Simulation summary

## cubic BaAuGa in P2_13
r2SCAN with spin–orbit coupling results
remark: The undoped crystal's own electrons and holes change the coefficient by 10 μV/K or more up to 10²¹ per cm³ at 300 K, up to 10²¹ at 600 K and up to 10²¹ at 900 K, and the second set's often at heavier doping and lower temperature too. Those values hang on the overlap, and on giving electrons and holes the same relaxation time. r2SCAN can close a real gap. HSE06 gives these bands no gap
electrical conductivity per relaxation time σ/τ of the undoped material at 300 K: 68 ×10¹⁸ per Ω m s
electrical conductivity per relaxation time σ/τ of the undoped material at 600 K: 69 ×10¹⁸ per Ω m s
electrical conductivity per relaxation time σ/τ of the undoped material at 900 K: 71 ×10¹⁸ per Ω m s

## orthorhombic GeO in Pmn2_1
HSE06 with spin–orbit coupling results
electrical conductivity per relaxation time σ/τ of the undoped material at 900 K: 0.00049 ×10¹⁸ per Ω m s

## cubic ordered CdTe0.875Se0.125 in F-43m
r2SCAN with spin–orbit coupling results
remark: The undoped crystal's own electrons and holes change the coefficient by 10 μV/K or more up to 10¹⁸ per cm³ at 900 K, and the second set's often at heavier doping and lower temperature too. Those values hang on the gap, and on giving electrons and holes the same relaxation time. r2SCAN usually makes a gap too narrow. HSE06 gives these bands a gap of 1.12 eV
electrical conductivity per relaxation time σ/τ of the undoped material at 600 K: 0.0019 ×10¹⁸ per Ω m s
electrical conductivity per relaxation time σ/τ of the undoped material at 900 K: 0.041 ×10¹⁸ per Ω m s

## orthorhombic K2Se3 in Cmc2_1
r2SCAN with spin–orbit coupling results
remark: The undoped crystal's own electrons and holes change the coefficient by 10 μV/K or more up to 10¹⁹ per cm³ at 900 K, and the second set's often at heavier doping and lower temperature too. Those values, of which some even have their sign reversed, hang on the gap, and on giving electrons and holes the same relaxation time. r2SCAN usually makes a gap too narrow. HSE06 gives these bands a gap of 1.49 eV
undoped conductivity σ along lattice vector a divided by scattering time τ at 600 K: 0.0027 ×10¹⁸ per Ω m s
undoped conductivity σ along lattice vector a divided by scattering time τ at 900 K: 0.099 ×10¹⁸ per Ω m s
intrinsic σ/τ along b at 600 K: 0.00014 ×10¹⁸ per Ω m s
intrinsic σ/τ along b at 900 K: 0.0041 ×10¹⁸ per Ω m s
intrinsic σ/τ along c at 600 K: 0.0015 ×10¹⁸ per Ω m s
intrinsic σ/τ along c at 900 K: 0.053 ×10¹⁸ per Ω m s

## orthorhombic GeS in Pnma
HSE06 with spin–orbit coupling results
electrical conductivity per relaxation time σ/τ of the undoped material at 900 K: 0.00043 ×10¹⁸ per Ω m s

## monoclinic SrLaI4 in C2/c
r2SCAN with spin–orbit coupling results
remark: The undoped crystal's own electrons and holes change the coefficient by 10 μV/K or more up to 10²⁰ per cm³ at 300 K, up to 10²⁰ at 600 K and up to 10²⁰ at 900 K, and the second set's often at heavier doping and lower temperature too. Those values hang on the overlap, and on giving electrons and holes the same relaxation time. r2SCAN can close a real gap
electrical conductivity per relaxation time σ/τ of the undoped material at 300 K: 42 ×10¹⁸ per Ω m s
electrical conductivity per relaxation time σ/τ of the undoped material at 600 K: 51 ×10¹⁸ per Ω m s
electrical conductivity per relaxation time σ/τ of the undoped material at 900 K: 54 ×10¹⁸ per Ω m s

## monoclinic ordered GeTe0.8Se0.2 in C2/m
HSE06 with spin–orbit coupling results
electrical conductivity divided by relaxation time (undoped, third-best conducting axis, 900 K): 2.4 ×10¹⁸ per Ω m s

## weberite-type Na2Te2O7
r2SCAN with spin–orbit coupling results
remark: The holes are so heavy that they may hop rather than move in bands, which the calculation assumes
undoped conductivity σ along lattice vector a divided by scattering time τ at 900 K: 0.00064 ×10¹⁸ per Ω m s
intrinsic σ/τ along b at 900 K: 0.00080 ×10¹⁸ per Ω m s
intrinsic σ/τ along c at 900 K: 0.00059 ×10¹⁸ per Ω m s

## monoclinic Cu2In2Se3S in C2
r2SCAN with spin–orbit coupling results
remark: The undoped crystal's own electrons and holes change the coefficient by 10 μV/K or more up to 10¹⁸ per cm³ at 300 K, up to 10¹⁹ at 600 K and up to 10²⁰ at 900 K, and the second set's often at heavier doping and lower temperature too. Those values, of which some even have their sign reversed, hang on the gap, and on giving electrons and holes the same relaxation time. r2SCAN usually makes a gap too narrow. HSE06 gives these bands a gap of 0.85 eV
electrical conductivity per relaxation time σ/τ of the undoped material at 300 K: 0.10 ×10¹⁸ per Ω m s
electrical conductivity per relaxation time σ/τ of the undoped material at 600 K: 0.83 ×10¹⁸ per Ω m s
electrical conductivity per relaxation time σ/τ of the undoped material at 900 K: 2.1 ×10¹⁸ per Ω m s

## tetragonal MgTiNi2Sb2 in I-42d
HSE06 with spin–orbit coupling results
undoped conductivity σ along lattice vector a divided by scattering time τ at 300 K: 7.3e-05 ×10¹⁸ per Ω m s
undoped conductivity σ along lattice vector a divided by scattering time τ at 600 K: 0.041 ×10¹⁸ per Ω m s
undoped conductivity σ along lattice vector a divided by scattering time τ at 900 K: 0.45 ×10¹⁸ per Ω m s
intrinsic σ/τ along c at 300 K: 4e-05 ×10¹⁸ per Ω m s
intrinsic σ/τ along c at 600 K: 0.027 ×10¹⁸ per Ω m s
intrinsic σ/τ along c at 900 K: 0.34 ×10¹⁸ per Ω m s

## monoclinic Ba5Cd2Sb4O2 in C2/m
HSE06 with spin–orbit coupling results
electrical conductivity per relaxation time σ/τ of the undoped material at 300 K: 0.0016 ×10¹⁸ per Ω m s
electrical conductivity per relaxation time σ/τ of the undoped material at 600 K: 0.16 ×10¹⁸ per Ω m s
electrical conductivity per relaxation time σ/τ of the undoped material at 900 K: 0.94 ×10¹⁸ per Ω m s

## tetragonal CaLa2Ta2N6 in I4/mmm
r2SCAN with spin–orbit coupling results
remark: The undoped crystal's own electrons and holes change the coefficient by 10 μV/K or more up to 10¹⁸ per cm³ at 300 K, up to 10¹⁹ at 600 K and up to 10²⁰ at 900 K, and the second set's often at heavier doping and lower temperature too. Those values, of which some even have their sign reversed, hang on the gap, and on giving electrons and holes the same relaxation time. r2SCAN usually makes a gap too narrow. HSE06 gives these bands a gap of 0.78 eV
electrical conductivity per relaxation time σ/τ of the undoped material at 300 K: 0.015 ×10¹⁸ per Ω m s
electrical conductivity per relaxation time σ/τ of the undoped material at 600 K: 0.53 ×10¹⁸ per Ω m s
electrical conductivity per relaxation time σ/τ of the undoped material at 900 K: 2.1 ×10¹⁸ per Ω m s

## orthorhombic BaSrMgAs2 in Cmc2_1
r2SCAN with spin–orbit coupling results
undoped conductivity σ along lattice vector a divided by scattering time τ at 600 K: 5.3e-05 ×10¹⁸ per Ω m s
undoped conductivity σ along lattice vector a divided by scattering time τ at 900 K: 0.0055 ×10¹⁸ per Ω m s
intrinsic σ/τ along b at 600 K: 1.3e-05 ×10¹⁸ per Ω m s
intrinsic σ/τ along b at 900 K: 0.0012 ×10¹⁸ per Ω m s
intrinsic σ/τ along c at 600 K: 2.3e-05 ×10¹⁸ per Ω m s
intrinsic σ/τ along c at 900 K: 0.0023 ×10¹⁸ per Ω m s

## Ta2PdS6 in C2/m
r2SCAN with spin–orbit coupling results
remark: The undoped crystal's own electrons and holes change the coefficient by 10 μV/K or more up to 10²⁰ per cm³ at 300 K, up to 10²⁰ at 600 K and up to 10²⁰ at 900 K, and the second set's often at heavier doping and lower temperature too. Those values, of which some even have their sign reversed, hang on the overlap, and on giving electrons and holes the same relaxation time. r2SCAN can close a real gap. HSE06 gives these bands a gap of 0.32 eV
electrical conductivity divided by relaxation time (undoped, third-best conducting axis, 300 K): 0.43 ×10¹⁸ per Ω m s
electrical conductivity divided by relaxation time (undoped, third-best conducting axis, 600 K): 0.71 ×10¹⁸ per Ω m s
electrical conductivity divided by relaxation time (undoped, third-best conducting axis, 900 K): 0.96 ×10¹⁸ per Ω m s

## BaMgSnSb2 in Cmc21
HSE06 with spin–orbit coupling results
electrical conductivity per relaxation time σ/τ of the undoped material at 300 K: 41 ×10¹⁸ per Ω m s
electrical conductivity per relaxation time σ/τ of the undoped material at 600 K: 42 ×10¹⁸ per Ω m s
electrical conductivity per relaxation time σ/τ of the undoped material at 900 K: 44 ×10¹⁸ per Ω m s

## tetragonal GeS2 in P4_2/nmc
r2SCAN with spin–orbit coupling results
electrical conductivity per relaxation time σ/τ of the undoped material at 900 K: 0.00097 ×10¹⁸ per Ω m s